When Ag9Al5Si (R3) is calculated with r2SCAN+rVV10, the unit-cell volume (hexagonal axes) is 790.5 Å³, the number of formula units Z is 3 and the volume per atom is 17.57 Å³. We ran SevenNet-l3i5+D3(BJ) (machine-learned potential) on Ga2NP (P-4m2) and found that its conventional cell volume (Z = 2) is 122.8 Å³. When iron (Fe) (Fm-3m) is calculated with r2SCAN (remark: doubtful), the unit cell volume (4 atoms) is 39.71 Å³ and the volume per atom is 9.928 Å³. We ran PBEsol on TiCu2Al (Fm-3m) and found that its volume of the unit cell is 211.7 Å³, its number of formula units Z is 4 and its volume per atom is 13.23 Å³. When CaMgFeH6 (F-43m) is calculated with PBE, the cell volume is 303.4 Å³ and the number of formula units Z is 4. We ran PBEsol on rock-salt ZrC (Fm-3m) and found that its cell volume is 102.0 Å³ and its number of atoms in the cell is 8. We ran rigid-ion Morse (force field) on calcium titanate (CaTiO3) (Amm2) (remark: doubtful) and found that its volume of the unit cell (Z = 2) is 113.9 Å³ and its volume per atom is 11.39 Å³. We ran PBE on Cr2PGe (P-6m2) and found that its unit cell volume is 52.02 Å³, its number of atoms in the cell is 4 and its volume per atom is 13.01 Å³. When ZnInGaSe3Te (P1) is calculated with PBEsol, the unit cell volume is 188.0 Å³ and the number of formula units Z is 1. We ran PET-MAD-S 1.6 (machine-learned potential) on Sn2SiC2 (R3m) and found that its cell volume V (hexagonal axes, 30 atoms) is 539.6 Å³ and its volume per atom is 17.99 Å³. We ran r2SCAN on RuMoCN (P63mc) and found that its volume of the conventional unit cell is 82.91 Å³, its number of atoms in the cell is 8 and its volume per atom is 10.36 Å³. We ran AM05 on ilmenite-type lithium niobate and found that its unit cell volume (hexagonal axes, Z = 6) is 341.6 Å³. We ran MACE-MPA-0 (machine-learned potential) on TiNbSe4 (Cmmm) and found that its conventional cell volume (Z = 2) is 283.7 Å³. We ran MEAM (force field) on PtCu4 (R-3m) and found that its unit cell volume (hexagonal axes, 15 atoms) is 191.2 Å³. When TaNb3N4 (R-3m) is calculated with PET-MAD-S 1.6 (machine-learned potential), the conventional cell volume (hexagonal axes) is 258.4 Å³ and the number of formula units Z is 3. We ran r2SCAN on MnCoIrSi (F-43m) and found that its unit cell volume (Z = 4) is 197.8 Å³. We ran PET-OMat-S (machine-learned potential) on BaMo3Te3 (P63/m) and found that its unit cell volume (Z = 2) is 377.3 Å³ and its volume per atom is 26.95 Å³. We ran PBEsol on Mg2GeO4 (I-42d) and found that its unit cell volume (Z = 4) is 338.9 Å³. When Bi3SbSe6 (Pm) is calculated with SCAN+rVV10, the volume of the conventional unit cell (Z = 1) is 285.4 Å³. We ran PBE on alpha-CsPbI3 (Pm-3m) and found that its volume of the unit cell is 263.8 Å³, its number of atoms in the cell is 5 and its volume per atom is 52.77 Å³. When ordered Ge0.5Si0.5C (P63mc) is calculated with GFN1-xTB (tight binding), the conventional cell volume is 94.32 Å³, the number of atoms in the cell is 8 and the volume per atom is 11.79 Å³. When Ni(OH)2 (P41212) is calculated with r2SCAN, the cell volume is 141.8 Å³, the number of atoms in the cell is 20 and the volume per atom is 7.090 Å³. We ran r2SCAN+U on Cu4W3MoO16 (P1) and found that its cell volume is 267.6 Å³ and its number of formula units Z is 1. When AgCu3Al2 (Cmmm) is calculated with PBEsol, the conventional cell volume (Z = 2) is 159.3 Å³. We ran PBE on zinc blende tantalum carbide and found that its unit-cell volume is 111.6 Å³ and its number of formula units Z is 4. When Li3AgSn2O6 (P21) is calculated with r2SCAN, the unit-cell volume is 324.4 Å³, the number of formula units Z is 2 and the volume per atom is 13.52 Å³. When CoPtGe8 (C222) is calculated with r2SCAN, the unit cell volume is 335.8 Å³ and the number of atoms in the cell is 20. We ran r2SCAN on NaLiGe2Cl6 (R3) and found that its unit cell volume (hexagonal axes) is 821.1 Å³ and its number of atoms in the cell is 30. When lanthanum polonide (LaPo) (Fm-3m) is calculated with r2SCAN, the cell volume (Z = 4) is 293.7 Å³. When SnHgSTe (Pmn21) is calculated with LDA, the unit cell volume (Z = 2) is 225.5 Å³. When Na2Li3VO5 (C2/c) is calculated with PBE+U, the cell volume (Z = 4) is 505.6 Å³. When K2Ge2Se5 (P21/c) is calculated with vdW-DF-C09, the unit cell volume (72 atoms) is 2226 Å³.